First-principles data

trigonal AsI₃ (P-31m, no. 162) by PBE+D3(BJ) → unit cell volume (Z = 2) 293.0 Å³
MoSSe (P-6m2) by GFN1-xTB (tight binding) (remark: doubtful: it relaxed to a cell whose proportions differ from the given one's by over 8%) → unit cell volume (6 atoms) 113.9 Å³